Simulation summary

When Mn2CuKS3 (Fmmm) is calculated with DFT-PBE, the unit cell volume (56 atoms) is 1236 Å³.
When Mg2Ag6B (Fm-3m) is calculated with DFT (LDA), the unit cell volume (Z = 4) is 567.9 Å³.
When VSbO5 (P4/nmm) is calculated with HSE06+D3, the unit cell volume is 192.4 Å³ and the number of atoms in the cell is 14.
When GeSe2 (Fdd2) is calculated with DFT-PBEsol, the unit cell volume (72 atoms) is 2067 Å³ and the volume per atom is 28.70 Å³.
We ran PW91 on BC8 Ge and found that its unit cell volume is 361.2 Å³, its number of atoms in the cell is 16 and its volume per atom is 22.57 Å³.
When CuSbCl4 (C2/m) is calculated with DFT (LDA), the unit cell volume is 274.0 Å³ and the number of formula units Z is 2.
When FeTe (I4/m) is calculated with DFT-PBEsol, the unit cell volume (Z = 8) is 311.7 Å³.
When Hf2WAl2Ga (C2/m) is calculated with PET-MAD-S 1.6 (machine-learned potential), the unit cell volume (Z = 2) is 204.3 Å³ and the volume per atom is 17.03 Å³.
We ran DFT-PBEsol on Ni2LaGe2 (I4/mmm) and found that its unit cell volume (Z = 2) is 168.8 Å³.
We ran DFT-r2SCAN on ZnMg3O4 (P-6m2) and found that its unit cell volume is 88.35 Å³ and its number of formula units Z is 1.
When TaNa2CsS4 (I-42m) is calculated with DFT-r2SCAN, the unit cell volume is 474.1 Å³ and the number of atoms in the cell is 16.
We ran TPSS on Mg3SnO (Pm-3m) and found that its unit cell volume (5 atoms) is 83.96 Å³ and its volume per atom is 16.79 Å³.
We ran DFT-PBE on AlScN2 (Cm) and found that its unit cell volume is 296.0 Å³, its number of atoms in the cell is 24 and its volume per atom is 12.33 Å³.
We ran r2SCAN+U on MnSi2P6O21 (P21/c) and found that its unit cell volume (60 atoms) is 654.6 Å³.
When TiZr2O6 (P2/c) is calculated with DFT-r2SCAN, the unit cell volume (Z = 4) is 394.9 Å³.
When NbSe2H (R3m) is calculated with HSE06+D3, the unit cell volume (hexagonal axes) is 198.9 Å³ and the number of atoms in the cell is 12.
When Nd2CeRb3Se6 (C2/m) is calculated with r2SCAN+rVV10, the unit cell volume (24 atoms) is 778.6 Å³.
We ran DFT-PBEsol on SnPd2Au (I-4m2) and found that its unit cell volume is 131.9 Å³ and its number of atoms in the cell is 8.
We ran DFT-PBE on B1 MgSe and found that its unit cell volume (Z = 4) is 167.1 Å³.
When TaCoSmNaO6 (Pmn21) is calculated with DFT-r2SCAN, the unit cell volume (Z = 4) is 444.4 Å³ and the volume per atom is 11.11 Å³.
We ran DFT-r2SCAN on NpNa5O6 (C2/m) and found that its unit cell volume (Z = 2) is 307.9 Å³ and its volume per atom is 12.83 Å³.
We ran r2SCAN+D3(BJ) on Kr (P63/mmc) and found that its unit cell volume is 92.67 Å³, its number of atoms in the cell is 2 and its volume per atom is 46.34 Å³.
When PdCoY2C (P4/mmm) is calculated with DFT-r2SCAN, the unit cell volume is 88.70 Å³ and the number of atoms in the cell is 5.
When Hg2IBr (I4mm) is calculated with r2SCAN+D4, the unit cell volume is 268.8 Å³ and the number of formula units Z is 2.
When GdMg5 (P2/m) is calculated with DFT-r2SCAN (remark: doubtful: it relaxed to a cell whose proportions differ from the given one's by over 8%), the unit cell volume (Z = 1) is 147.1 Å³.
We ran PET-OMat-S (machine-learned potential) on Zn3AuPt2 (P4/mmm) and found that its unit cell volume (6 atoms) is 91.04 Å³.
We ran B3LYP on berthierite (FeSb2S4) and found that its unit cell volume (Z = 4) is 728.0 Å³ and its volume per atom is 26.00 Å³.
We ran DFT-PBEsol on Ir4YCa (F-43m) and found that its unit cell volume (24 atoms) is 419.9 Å³ and its volume per atom is 17.50 Å³.
When K2C2 (I41/acd) is calculated with DFT-HSE06, the unit cell volume (32 atoms) is 845.4 Å³ and the volume per atom is 26.42 Å³.
We ran DFT-PBEsol on MnP-type NiSi and found that its unit cell volume (Z = 4) is 94.40 Å³.
When Ag3CuRb2Fr2Te4 (Cm) is calculated with HSEsol, the unit cell volume (24 atoms) is 830.4 Å³.
When LaOsIrSi2 (P4/nmm) is calculated with DFT-r2SCAN, the unit cell volume is 178.0 Å³, the number of atoms in the cell is 10 and the volume per atom is 17.80 Å³.